Crystal; Space group; Functional; Result
monoclinic PdH6C4O4; #11; r2SCAN+rVV10; "hull distance 184 meV/atom; cohesive energy (E_coh) 4.64 eV/atom; density 2.30 g cm⁻³"
monoclinic CaLa2RuO6; #14; DFT-r2SCAN; "hull distance 8 meV/atom; cohesive energy (E_coh) 6.23 eV/atom; density 6.25 g cm⁻³"
triclinic Cs2Cu2P6O18·8H2O; #2; DFT-r2SCAN; "hull distance 28 meV/atom; cohesive energy (E_coh) 4.35 eV/atom; density 2.81 g cm⁻³"
Na2ZnRh2O6; C2/m; DFT-r2SCAN; "hull distance 39 meV/atom; cohesive energy (E_coh) 4.16 eV/atom; density 5.29 g cm⁻³"
cubic Cs2CeUSe6; #225; r2SCAN+rVV10; "hull distance 66 meV/atom; cohesive energy (E_coh) 4.32 eV/atom; density 5.63 g cm⁻³; energy of formation including the spin-orbit interaction -1.524 eV/atom"
triclinic NaMg2V3O10; #2; DFT-r2SCAN; "hull distance 0.0 meV/atom; cohesive energy (E_coh) 5.63 eV/atom; density 3.18 g cm⁻³"
monoclinic RbKCd2Br6; #15; r2SCAN+rVV10; "hull distance 88 meV/atom; cohesive energy (E_coh) 2.70 eV/atom; density 4.15 g cm⁻³"
monoclinic LuRhF7; #4; DFT-r2SCAN; "hull distance 0.0 meV/atom; cohesive energy (E_coh) 4.65 eV/atom; density 5.58 g cm⁻³"